{"formula": "Ba3Ge2B6O16", "sg": "No. 2", "xc": "DFT (r2SCAN)", "electronic dielectric constant": 2.99, "lattice contribution to the permittivity ε_latt": 6.02, "refr. index": 1.73, "refractive index anisotropy (Δn)": 0.044, "normal-incidence reflectivity from ε_∞": 0.071, "electronic polarizability volume [Å³ per formula unit]": 30.6}
{"formula": "copper aluminium disulphide (CuAlS2)", "sg": "No. 43", "xc": "DFT-PBEsol", "theoretical bandgap [eV]": 1.8, "measured": "CuAlS2 (chalcopyrite, I-42d): band gap = 3.5 eV (direct)"}
{"formula": "cubic yttrium hexaboride (111)/rhombohedral CaPdF6(01-12)", "xc": "r2SCAN+rVV10", "minimum atom–atom distance between film and substrate [Å]": 1.38, "interface dipole Δ [eV]": -2.39}
{"formula": "Y4N3", "sg": "No. 139", "xc": "DFT (r2SCAN)", "atomic volume [Å^3/atom]": 17}
{"formula": "BaFe(PO4)2", "sg": "No. 12", "xc": "DFT (r2SCAN)", "Curie transition temperature [K]": 118, "mean-field transition temperature T_MF [K]": 208, "T_CW [K]": 208, "energy span of the magnon dispersion [meV]": 41}
{"formula": "Ta2V3Fe", "sg": "R-3m", "xc": "PBEsol+DMFT", "maximum long-time d-shell magnetic moment in the paramagnetic phase [μ_B]": 0.292, "maximum equal-time d-shell moment [μ_B]": 1.853, "ratio of the quasiparticle effective mass to the band mass": 1.240}
{"formula": "LuAu3Al7", "sg": "No. 167", "case": "Au 4f core level, reference: gold, in space group 225", "xc": "DFT (r2SCAN)", "Fermi-referenced E_B [eV]": 85.83, "shift in binding energy [eV]": 1.83, "initial-state contribution to the core-level shift [eV]": 1.84, "screening contribution to ΔE_B [eV]": -0.01}
{"formula": "TlSrTeI", "sg": "No. 160", "xc": "r2SCAN+rVV10", "V_zz at the Te nucleus [×10²¹ V/m²]": 0.94, "asymmetry parameter of the electric field gradient at Te": 0.00, "V_zz at the I nucleus [×10²¹ V/m²]": 0.51, "asymmetry parameter of the electric field gradient at I": 0.00, "absolute value of the nuclear quadrupole coupling constant of iodine [MHz]": 8.43, "highest NQR transition frequency for I [MHz]": 2.53}
{"formula": "Sc4TiO8", "sg": "No. 12", "xc": "DFT (r2SCAN)", "theoretical density [g cm⁻³]": 3.735, "⟨d_NN⟩ [Å]": 1.996, "a-axis length [Å]": 11.96, "b [Å]": 3.108, "unit cell dimension c [Å]": 10.13, "β (conventional cell) [degrees]": 122.9}
{"formula": "Cs2KSc3F12", "sg": "No. 166", "xc": "DFT (r2SCAN)", "formation energy relative to the convex hull [meV atom⁻¹]": 17, "E_coh per atom [eV/atom]": 5.27, "theoretical density [g cm⁻³]": 3.34}
{"formula": "C15H10F6S2", "sg": "P-1", "xc": "r2SCAN+rVV10", "atomic volume [Å^3/atom]": 11}
{"formula": "ordered W0.5Mo0.5C", "sg": "No. 25", "xc": "DFT (r2SCAN)", "closest W–C contact distance [Å]": 2.19, "closest Mo–C contact distance [Å]": 2.20}
{"formula": "Ag4TiTe4", "sg": "I-42m", "case": "-3% biaxial strain in the (110) plane", "xc": "DFT-PBEsol", "remark": "doubtful", "total (electronic + ionic) dielectric constant": 12}
{"formula": "KPdPuS3", "sg": "No. 63", "xc": "DFT (r2SCAN)", "magnetic moment per atom [μB per atom]": 0.0}
{"formula": "YCu4ZnGa2", "sg": "No. 166", "xc": "DFT (r2SCAN)", "colour parameter L*": 82, "CIELAB a*": 10, "b*": 13, "C* (CIELAB color)": 17}
{"formula": "La6MoO12", "sg": "R-3", "xc": "hybrid DFT (HSE06)", "electronic dielectric constant": 4.25, "refr. index": 2.06, "refractive index anisotropy (Δn)": 0.063, "normal-incidence reflectivity from ε_∞": 0.120, "electronic polarizability volume [Å³ per formula unit]": 37.7}
{"formula": "Ba2V2O5", "sg": "No. 123", "xc": "SCAN", "remark": "doubtful: it includes the strain energy of another functional's geometry", "formation energy [eV/atom]": -2.8}
{"formula": "ordered Ge0.25Si0.75O2", "sg": "No. 154", "case": "holes", "xc": "r2SCAN+SOC", "remark": "The holes are so heavy that they may hop rather than move in bands, which the calculation assumes", "maximum PF/τ at room temperature [×10¹⁰ W/(m K² s)]": 8.9, "maximum PF/τ at 600 K [×10¹⁰ W/(m K² s)]": 12, "maximum PF/τ at 900 K [×10¹⁰ W/(m K² s)]": 12}
{"formula": "CdSnTeO6", "sg": "No. 150", "xc": "DFT (r2SCAN)", "n(Cd 4d) per atom summed over filled states": 9.9, "mean energy of the filled cadmium 4d states measured from the valence band edge [eV]": -5.60, "n(Sn 5s) per atom summed over filled states": 0.6, "mean energy of the filled tin 5s states measured from the valence band edge [eV]": -6.56, "n(Sn 5p) per atom summed over filled states": 0.9, "mean energy of the filled tin 5p states measured from the valence band edge [eV]": -3.97}
{"formula": "NiPdAs", "sg": "No. 129", "xc": "DFT (r2SCAN)", "colour parameter L*": 75, "CIELAB a*": -4, "b*": 3, "C* (CIELAB color)": 5}
{"formula": "SrCaPt3Zn", "sg": "R3m", "xc": "DFT-PBEsol", "formation energy [eV/atom]": -0.8}
{"formula": "C7H11N3O5", "sg": "No. 4", "xc": "hybrid DFT (HSE06)", "theoretical E_g (direct) [eV]": 6.14, "theoretical fundamental gap including spin–orbit effects [eV]": 6.08}
{"formula": "In3Ga3PSb5", "sg": "No. 8", "xc": "DFT (r2SCAN)", "theoretical HOMO-LUMO gap [eV]": 0.178}
{"formula": "CaHfV2O8", "sg": "No. 119", "xc": "r2SCAN shifted to the HSE06 gap", "refractive index for 589 nm light polarised normal to the c axis": 2.10, "refractive index along the c axis at 589 nm": 2.29}
{"formula": "C12H16Cl2CuN4O4", "sg": "No. 14", "xc": "r2SCAN+rVV10", "formation energy relative to the convex hull [meV atom⁻¹]": 174, "E_coh per atom [eV/atom]": 4.68, "theoretical density [g cm⁻³]": 1.80}
{"formula": "TaFeCoSi", "sg": "F-43m", "xc": "PET-OMat-S (machine-learned potential)", "formation energy [eV/atom]": -0.4}
{"formula": "low-temperature argyrodite Ag9GaSe6", "xc": "r2SCAN shifted to the HSE06 gap", "absorption coefficient at 589 nm from direct transitions [per μm]": 9.0, "ideal solar cell efficiency for a 0.5 μm thick absorber with direct absorption only [%]": 20.9}
{"formula": "Ti2Mn3Fe", "sg": "No. 166", "xc": "DFT (r2SCAN)", "magnetic moment per atom [μB per atom]": 0.9}
{"formula": "BaIr2F12", "sg": "No. 2", "xc": "r2SCAN+rVV10", "electron effective mass along a direction 19° from [1−10] [m0]": 40}
{"formula": "Cu15Zn4In", "sg": "P4/mmm", "xc": "DFT (r2SCAN)", "colour parameter L*": 87, "CIELAB a*": 6, "b*": 20, "C* (CIELAB color)": 21}
{"formula": "LaBSe3", "sg": "No. 33", "xc": "DFT (r2SCAN)", "hole Fröhlich parameter α_h": 2.10, "E_b (hole polaron) [meV]": 45, "effective mass of the hole polaron [m0]": 1.5, "mean longitudinal optical phonon energy [meV]": 21}
{"formula": "PtRhCu6", "sg": "P4/mmm", "xc": "hybrid DFT (HSE06)", "formation energy [eV/atom]": -0.1}